DFT results

| Compound | Symmetry | Case | Functional | Remark | Result |
|---|---|---|---|---|---|
| YSc4In5 | P4/mmm | - | r²SCAN | - | nearest-neighbour Sc–In distance 3.13 Å; minimum Y–Y interatomic distance 3.26 Å |
| RuAl(110)/1L MoSSe (Se side down) | - | - | r²SCAN+rVV10 | - | energy per unit area to separate the interface into unrelaxed slabs 1.247 J m⁻²; interface distance d 2.511 Å; WF of the contact 4.834 eV; E_vac(with sheet) − E_vac(without sheet) 0.396 eV |
| Ti5HgPbB8 | P3m1 | - | r²SCAN | - | mean atomic volume 11.1 Å3/atom |
| Mn4FeGe | Cmmm | - | r²SCAN | - | elastic constant C11 243 GPa; elastic constant C12 86.2 GPa; elastic constant C13 -1.6 GPa; elastic constant C22 118 GPa; elastic constant C23 88.8 GPa; elastic constant C33 246 GPa |
| Na2ZnSnO4 | P2/m | - | r²SCAN | - | m*h,b 0.80 mₑ; valence-band hole effective mass at an angle of 9° to a 20 mₑ |
| La4Pd12Pt | Im-3m | - | r²SCAN | - | bulk modulus B0 127 GPa |
| V2SiO4 | Imma | - | r²SCAN+U | - | mean atomic volume 10.2 Å3/atom |
| non-crystalline Al25.7La16B2.7O34N21.7 | - | - | r²SCAN | a learned potential made the glass | low-frequency dielectric constant 17.837 |
| BaCa4Zn | P4/mmm | - | SOGGA | - | DOS near EF (about ±0.4 eV) 1.159 states/eV per atom |
| α-aluminum oxide | R-3c | aluminum-site zinc neighboring a missing oxygen atom | PBE0 | at or just beyond a band edge in HSE06 | charge-state transition level (2−/−) referenced to the VBM 8.58 eV; charge-state transition level (2−/−) under the CBM 0.28 eV |
| MoAt3 | P63/mcm | - | r²SCAN+rVV10 | - | nearest-neighbour Mo–At distance 2.89 Å |
| IrAsS | R3m | - | r²SCAN+D4 | - | ΔEf -0.40 eV atom⁻¹ |
| ordered Rb0.5Li0.5LaSe2 | Cmcm | - | r²SCAN+rVV10 | - | F_vib including zero-point energy at 50 K 25 meV atom⁻¹; F_vib including zero-point energy at 100 K 19 meV atom⁻¹; F_vib including zero-point energy at 200 K -6 meV atom⁻¹; F_vib including zero-point energy at 298 K -42 meV atom⁻¹; F_vib including zero-point energy at 600 K -196 meV atom⁻¹; F_vib including zero-point energy at 1000 K -460 meV atom⁻¹ |
| Au6Bi3Te2Se | Cm | - | PBEsol | - | lowest q = 0 optical phonon frequency ν_opt (minus sign if imaginary) 33.99 1/cm |
| Bi2CuSbO6 | P21/c | - | r²SCAN | - | calculated direct band gap with SOC 1.51 eV |
| Hf4AlC2Se | P-6m2 | +1.5% biaxial strain in the (0001) plane, other dimensions held | PBEsol | - | DOS near EF (about ±0.2 eV) 0.193 states/eV per atom; strain energy Es 7.733 meV atom⁻¹; average of the two in-plane principal stresses (tension taken as positive) 5.441 GPa |